Within r2SCAN, TaNbTc2 in Fm-3m, No. 225 is found to have a magnetic moment per formula unit of 0.00 μB. GeB2O5 in P1, No. 1 was studied in HSE06, where its magnetic moment per formula unit equals 0.00 μB. Within r2SCAN, BaGa12O19 in P63mc is found to have a magnetic moment per formula unit of 0.00 μB. Within r2SCAN, CaMg9Si10As20 in I-4, No. 82 is found to have a magnetic moment per formula unit of 0.00 μB. Within r2SCAN, YCu2Sn2 in P4/nmm, No. 129 is found to have a magnetic moment per formula unit of 0.00 μB. Within r2SCAN+rVV10, K2La5In2Te6 in P6_3mc, No. 186 is found to have a magnetic moment per formula unit of 0.00 μB. NaLiV2Cl6 in P312 was studied in PBE, where its magnetic moment per formula unit equals 0.00 μB. Ta5Si3N in P6_3/mcm, No. 193 was studied in r2SCAN, where its magnetic moment per formula unit equals 0.00 μB. Li2CuVS4 in I-42m, No. 121 was studied in r2SCAN, where its magnetic moment per formula unit equals 0.00 μB. Ca3AgBi2 in Pnma, No. 62 was studied in r2SCAN+rVV10, where its magnetic moment per formula unit equals 0.00 μB. Within r2SCAN, MnNiSnO4 in Imma, No. 74 is found to have a magnetic moment per formula unit of 0.01 μB. Within r2SCAN+rVV10, FeV3S4Cl4 in Cc (remark: the magnetic order is undecided) is found to have a magnetic moment per formula unit of 1.00 μB.